r²SCAN run on Sr2Cu4GeSb3 [P-4m2] finished: shortest Cu–Sb bond length = 2.60 Å, shortest Cu–Ge bond length = 2.61 Å, shortest Sr–Sb bond length = 3.38 Å
r2SCAN+rVV10 run on Bi2InS4 [Pbam] finished: shortest In–S bond length = 2.64 Å, shortest Bi–S bond length = 2.70 Å
r²SCAN run on CaIrZnAl [C2/m] finished: shortest Ir–Al bond length = 2.49 Å, shortest Ir–Zn bond length = 2.57 Å, shortest Ca–Ir bond length = 2.95 Å
r²SCAN run on Sr2Ir4SnGe3 [P-4m2] finished: shortest Ir–Ge bond length = 2.51 Å, shortest Ir–Sn bond length = 2.60 Å, shortest Sr–Ir bond length = 3.30 Å
r²SCAN run on Ca2Rh5InB2 [P4/mbm] finished: shortest Rh–B bond length = 2.17 Å, shortest Rh–In bond length = 2.79 Å, shortest Ca–B bond length = 2.80 Å
r2SCAN+rVV10 run on RbKPtSe2 [Imm2] finished: shortest Pt–Se bond length = 2.49 Å, shortest K–Se bond length = 3.37 Å, shortest Rb–Se bond length = 3.41 Å
r²SCAN run on Sc5Zr3 [Pmm2] finished: shortest Sc–Zr bond length = 3.19 Å, nearest-neighbour spacing d(Zr–Zr) = 3.20 Å, nearest-neighbour spacing d(Sc–Sc) = 3.21 Å
r²SCAN run on YCoZn11 [C2/m] finished: shortest Co–Zn bond length = 2.50 Å, nearest-neighbour spacing d(Zn–Zn) = 2.51 Å, shortest Y–Zn bond length = 3.09 Å